First-principles data

Ba2TaVS6 [C2/m] by r²SCAN => largest spin moment within a sphere 1.52 μB
La2H5 [I41/amd] by r²SCAN => formation energy -0.72 eV/atom
Ga2SiTe [I-42d] by r2SCAN and r2SCAN+rVV10 => electronic permittivity 12.2, ionic permittivity 2.27, refractive index 3.49, birefringence 0.032, reflectance below the gap 0.308, electronic polarisability 19.2 Å³ per formula unit
1L MoS2/Ir(110) by r2SCAN+rVV10 with HSE06 band edges (remark: this method failed a lab check: a barrier's change between two contacts, against spectra) => electron barrier 0.899 eV, hole barrier 1.178 eV
CuPt-ordered Ga2AsP [R3m] by r2SCAN + SOC => undoped Seebeck coefficient (a, 900 K) -256 μV/K, undoped Seebeck coefficient (c, 900 K) -386 μV/K
InAl3As4 [P-43m], [001] axis strained uniaxially by -1.6% by GFN1-xTB (tight binding) => energy relative to the unstrained cell 0.580 meV/atom, uniaxial stress, positive in tension -0.481 GPa
RbBaUBr6 [P-31c] by r2SCAN+U => site moments (U) 2.79 μB
LaSbS [P4/nmm] by rev-vdW-DF2 => magnetic moment 0.00 μB/atom
FePdTeO6 [P42nm], (101) surface, ending in FeO over O, from the bulk band edges by r²SCAN => surface ionization energy 5.86 eV
NbNiB2 [Pnma], mobile electrons by r2SCAN + SOC (remark: The undoped crystal's own electrons and holes change the coefficient by 10 μV/K or more up to 10²¹ per cm³ at 300 K, up to 10²¹ at 600 K and up to 10²¹ at 900 K, and the second set's often at heavier doping and lower temperature too. Those values hang on the overlap, and on giving electrons and holes the same relaxation time. r2SCAN can close a real gap) => Seebeck coefficient at 300 K (doping 1e+18 per cm³) -2 μV/K, Seebeck coefficient at 300 K (doping 1e+19 per cm³) -2 μV/K
SnZrS3(010) surface [Pnma], 5.5 Å slab by SG4 => surface electron affinity 4.11 eV
C15H16O2S2 [P-1] by r2SCAN+rVV10 => volume 9.5 Å³/atom
Zr3IrCoNiAl3 [P-6] by SevenNet-0 (machine-learned potential) => shear modulus (Hill average) 16.61 GPa, Young's modulus (Hill average) 47.80 GPa, elastic constant C11 150.7 GPa, elastic constant C12 121.1 GPa, elastic constant C13 125.1 GPa, elastic constant C33 131.1 GPa
SrLaAuTe3 [P21/m] by r2SCAN+rVV10 => calculated band gap 0.67 eV
orthorhombic RuTe2, F substitutional on Te by r2SCAN with HSE06 band edges => transition level above valence band (+1/0) 0.14 eV, transition level below conduction band (+1/0) 0.94 eV, transition level above valence band (0/-1) 0.38 eV, transition level below conduction band (0/-1) 0.69 eV
Cu3AsSe2S2 [C2] by r²SCAN => nearest neighbours (Cu–S) 2.25 Å, nearest neighbours (As–S) 2.30 Å, nearest neighbours (Cu–Se) 2.39 Å
Ca2AlTaO6 [Fm-3m], on the lattice of Sr2AlTaO6 by DD-r2SCANH => onset of strong absorption (10 per μm) 6.790 eV, reflectance at 589 nm 9.990 %, refractive index at 589 nm 1.924, extinction coefficient at 589 nm 0.000, refractive index at 193 nm 2.524, extinction coefficient at 193 nm 0.036
Sc2CrSi2 [C2/m] by r²SCAN => magnetic moment 0.00 μB/atom
Zn3InO4 [I-42m] by HISS => calculated band gap 0.00 eV
SrCrF5 [C2/c] by r2SCAN+U => elastic constant (C44) 36.9 GPa, elastic constant (C55) 52.4 GPa, elastic constant (C66) 16.1 GPa, elastic constant (C15) 55.5 GPa, elastic constant (C25) -17.9 GPa, elastic constant (C35) -26.7 GPa
SrCo2GeP [I4mm] by WC => density of states within about 0.2 eV of the Fermi level 0.555 states/eV per atom
Ti5WAl2 [I4/mmm] by r²SCAN => electrons per atom (filled shells, Ti 3d) 2.9, band centre from the Fermi level (filled shells, Ti 3d) -1.36 eV, electrons per atom (filled shells, W 5d) 5.2, band centre from the Fermi level (filled shells, W 5d) -1.65 eV, electrons per atom (filled shells, Al 3p) 2.5, band centre from the Fermi level (filled shells, Al 3p) -2.51 eV
FeB2, (10-10) film, about 10 Å thick, with Mn for the outermost Fe by PBEsol => work function 4.66 eV
Mg4ZnHgO6 [C2/m] by r2SCAN+D3(BJ)-ATM => calculated band gap 1.81 eV